Calculations on C15H19NO5 in P-1 with r2SCAN+rVV10 yield a conduction-band effective mass at 3° to the b direction of 5.5 m0 and an electron effective mass at 5° from the normal to the bc plane of 39 m0.

Calculations on BaYGe4N7 in P63mc with DFT-r2SCAN yield an effective mass of conduction electrons within the a–b plane of 0.25 m0 and an electron effective mass along c of 0.32 m0.

With DFT-r2SCAN, we obtain for Sr(NO3)2 in Fdd2 an effective electron mass in the a direction of 4.6 m0, an electron effective mass along c of 4.6 m0 and a me*[010] of 5.1 m0.

Calculations on Li4MnWO6 in C2 with r2SCAN+U yield an electron effective mass at 7° from the normal to the bc plane of 1.8 m0, a me*[010] of 2.2 m0 and an electron effective mass me* at 7° from c of 2.6 m0.

With DFT-r2SCAN, we obtain for Cs3LiP2O7 in C2221 an electron effective mass along c of 0.45 m0, an effective electron mass in the a direction of 0.45 m0 and a me*[010] of 0.51 m0.

Calculations on C7H12N12O4S in P-1 with r2SCAN+rVV10 yield a conduction-band effective mass at 7° to the b direction of 4.6 m0 and an electron effective mass at 7° from the normal to the bc plane of 12 m0.

Calculations on BaGa2PaBr8 in P2/m with r2SCAN+rVV10 yield a me*[010] of 4.8 m0 and an electron mass 2° off the [10−1] direction of 8.9 m0.

Calculations on CsAgBeF4 in P21/m with DFT-r2SCAN yield an effective electron mass at 9° to the a direction of 0.61 m0, a me*[010] of 0.67 m0 and an electron effective mass at 9° from c* of 0.89 m0.

Calculations on C4H7CuNO5 in P21/c with r2SCAN+rVV10 yield an electron mass 18° off the [101] direction of 4.0 m0, a me*[010] of 7.4 m0 and an electron mass 21° off the [10−1] direction of 44 m0.

Calculations on SiO2 in C222 with DFT-r2SCAN yield an electron effective mass along c of 0.57 m0, an effective electron mass in the a direction of 0.64 m0 and a me*[010] of 0.71 m0. Measurements on SiO2 (amorphous) find an electron mass of 0.5 m_e (film, tunnelling effective mass, thermally grown thin oxide, Fowler-Nordheim tunnelling).

Calculations on AlN in R3m with DFT-r2SCAN yield an effective mass of conduction electrons within the a–b plane of 0.44 m0 and an electron effective mass along c of 0.60 m0.

With r2SCAN+U+rVV10, we obtain for Co(SO4)2 in C2/m an electron mass 11° off the [101] direction of 8.2 m0, a me*[010] of 31 m0 and an electron mass 28° off the [10−1] direction of 41 m0.

With DFT-r2SCAN, we obtain for Ba3Y2O5F2 in I4/mmm an effective mass of conduction electrons within the a–b plane of 0.52 m0 and an electron effective mass along c of 0.65 m0.

Calculations on Na4Dy3TmSe8 in R-3m with r2SCAN+rVV10 yield an effective mass of conduction electrons within the a–b plane of 0.48 m0 and an electron effective mass along c of 0.71 m0.

With r2SCAN+rVV10, we obtain for Ba2LaInS5 in Cmc21 an effective electron mass in the a direction of 0.22 m0, an electron effective mass along c of 0.40 m0 and a me*[010] of 0.70 m0.

With DFT-r2SCAN, we obtain for La2MgSiO6 in R-3 an effective mass of conduction electrons within the a–b plane of 0.97 m0 and an electron effective mass along c of 0.93 m0.

Calculations on Mg2Co3CrS8 in R-3m with DFT-r2SCAN yield an effective mass of conduction electrons within the a–b plane of 0.79 m0 and an electron effective mass along c of 0.91 m0.

With r2SCAN+rVV10, we obtain for ReNClF5 in P21/m a me*[010] of 19 m0.

Calculations on MgNiPuO6 in C2/c with r2SCAN+U yield a me*[010] of 2.0 m0, an electron mass 28° off the [101] direction of 4.4 m0 and an electron mass 2° off the [10−1] direction of 23 m0.

Calculations on BaScHS2 in P4/mmm with DFT-r2SCAN yield an effective mass of conduction electrons within the a–b plane of 0.44 m0 and an electron effective mass along c of 0.89 m0.

Calculations on Cs2LiGaAs2 in Ibam with r2SCAN+rVV10 yield an electron effective mass along c of 0.36 m0, an effective electron mass in the a direction of 0.55 m0 and a me*[010] of 3.9 m0.

Calculations on scotlandite (PbSO3) with DFT-r2SCAN yield an electron effective mass at 19° from c* of 0.55 m0, a me*[010] of 0.67 m0 and an effective electron mass at 19° to the a direction of 1.6 m0.

With DFT-r2SCAN, we obtain for K2Ac2IrO7 in R-3c an effective mass of conduction electrons within the a–b plane of 3.1 m0.